Computed values

compound & space group & system & theory & remark & result \\
\hline
double perovskite La$_2$MnTiO$_6$ & - & - & r2SCAN+U & - & energy above hull (E$_{hull}$) 0.0 meV per atom; ρ 6.19 g cm⁻³ \\
Pt$_2$ScO$_6$ & P-31m & - & r2SCAN & - & imaginary part of the interband dielectric function at 0.5 eV 7.3; imaginary part of the interband dielectric function at 0.75 eV 6.1; imaginary part of the interband dielectric function at 1 eV 3.3; imaginary part of the interband dielectric function at 1.25 eV 0.63; imaginary part of the interband dielectric function at 1.5 eV 0.93; imaginary part of the interband dielectric function at 2 eV 0.73 \\
TeSe2 & C2 & at 300 K & r2SCAN+rVV10 & - & single-grain lattice thermal conductivity κ$_l$ (a axis, 100 nm grain) 0.88 W/mK; lattice thermal conductivity κ$_L$ of an individual 100 nm crystallite along the b axis 1.3 W/mK; c-axis κ$_{ph}$ within one 100 nm crystallite 2.8 W/mK \\
defect chalcopyrite cadmium indium selenide & I-4 & - & r2SCAN+rVV10 & - & E(VB) − E(VB−1) 0.00 eV \\
Pt$_2$InGe & Pbcm & - & r2SCAN & - & average Bader volume per Pt atom 21.2 Å3; average Bader volume per In atom 17.5 Å3; average Bader volume per Ge atom 13.9 Å3 \\
CuV$_2$F$_{12}$ & P-1 & two-dimensional (2D) nanosheet, layer number N = 1 & r2SCAN+D3(BJ) & - & cleavage energy 0.21 J/m² \\
ReRuFeAl & F-43m & - & MACE-MPA-0 (machine-learned potential) & - & isotropic shear modulus μ (Hill approximation) 33.64 GPa; aggregate Young's modulus Y (VRH) 96.31 GPa; elastic constant C$_{11}$ 235.8 GPa; elastic constant C$_{12}$ 234.1 GPa; elastic constant C$_{44}$ 108.1 GPa; Poisson's ratio (Voigt–Reuss–Hill average) 0.432 \\
antimonene monolayer supported on Ir(110) & - & - & r2SCAN+rVV10 & the sheet didn't stay whole & unrelaxed separation energy per unit area 3.653 J/m²; equilibrium interlayer distance d$_{eq}$ 1.984 Å; contact work function 4.926 eV \\
Au$_2$Ag$_3$ & R-3m & (0001) surface, 11.8-Å-thick slab & SCAN+rVV10 & - & D(E) averaged from about 0.2 eV below to about 0.2 eV above E$_F$ 0.276 states/eV per atom \\
Cr3(PO4)2 & P-1 & - & r2SCAN+U & - & G 41.7 GPa; modulus of elasticity 105 GPa; lateral contraction ratio ν 0.26; ρ 3.71 g cm⁻³; incompressibility K 55.2 GPa; universal anisotropy index A^U 3.6 \\
kurgantaite SrCaB$_5$O$_9$Cl·H$_2$O & - & - & HSE06 & - & theoretical minimum direct energy gap 7.31 eV; theoretical fundamental gap including spin–orbit effects 7.15 eV \\
NdDy$_2$In$_3$Se$_6$ & C2/m & - & r2SCAN+rVV10 shifted to the HSE06 gap & 4f levels left out & theoretical absorption edge offset above E$_g$ 1.01 eV; energy at which direct absorption first reaches 10 per micrometre 2.82 eV; absorption coefficient at 589 nm from direct transitions 1.6 per μm; ideal solar conversion efficiency of a 0.5 micron thick PV cell without phonon-assisted absorption 9.0 % \\
CaTiN$_2$ & I-42d & - & HSE06+BSE & - & exciton binding energy (lowest direct state) 0.325 eV; energy of the lowest optically active exciton 3.498 eV; n at 589 nm including e–h interaction 2.773 \\
titania-II & Pbcn & - & r2SCAN & - & 1D RMS atomic displacement (O, 0 K) 5.3 pm; 1D RMS atomic displacement (O, 300 K) 7.0 pm; 1D RMS atomic displacement (Ti, 0 K) 3.9 pm; 1D RMS atomic displacement (Ti, 300 K) 6.5 pm \\
Ca2GeO4 & Fddd & - & optB86b-vdW & - & theoretical VBM–CBM gap 3.48 eV \\
Ba$_3$YRhO$_6$ & R-3c & - & HSE06 & - & high-frequency dielectric constant 4.36; optical index n 2.09; linear birefringence 0.119; reflectivity below the band gap 0.124; electronic polarizability 22.3 Å³ per formula unit \\